Calculations on the Sr-Pd-Ag compound SrPdAg (Cmcm) with r²SCAN yield a real dielectric function ε1(633 nm) of -4.5 and an Im(ε) at 633 nm of 8.1. With r²SCAN, we obtain for Ni12Ge3Sb (P4/mmm) an average Bader charge of Ni of -0.08 e, an average Bader charge of Ge of 0.21 e and an average Bader charge of Sb of 0.39 e. With PBEsol, we obtain for Mg2Sn4Bi3As (Cm) a density of 7.463 g/cm³, a mean NN distance of 2.952 Å, an a-axis length of 17.12 Å, a lattice parameter b of 4.699 Å, a lattice constant c of 6.783 Å and an angle β between the conventional lattice vectors a and c of 92.15 °. With r²SCAN, we obtain for α″-Fe8N a Fe–N nearest-neighbor distance of 1.84 Å and a distance between nearest iron atoms of 2.44 Å. With r²SCAN, we obtain for HfTi2NiPd3As4 (Pm) a 4d-projected electron count per Pd site in the occupied bands of 9.2, an EF-referenced center of mass of the occupied Pd 4d partial DOS of -3.94 eV, a 4s-projected electron count per As site in the occupied bands of 1.6, an EF-referenced center of mass of the occupied As 4s partial DOS of -12.19 eV, a 4p-projected electron count per As site in the occupied bands of 3.8 and an EF-referenced center of mass of the occupied As 4p partial DOS of -4.30 eV. Calculations on Rb2Zr3OF12 (R-3m) with r²SCAN (remark: without LO-TO splitting) yield a highest phonon wavenumber at q = 0 (without LO–TO splitting) of 661 cm⁻¹. With r²SCAN, we obtain for the scandium aluminum nitride Sc4AlN3 (P63/mmc) a Sc 3d PDOS at EF (states/eV/Sc atom) of 0.38, an Al 3p PDOS at EF (states/eV/Al atom) of 0.30 and a N 2p PDOS at EF (states/eV/N atom) of 0.021. Calculations on W6PtRh (P4/mmm) with PBEsol yield a mean atomic volume of 15.3 Å^3/atom.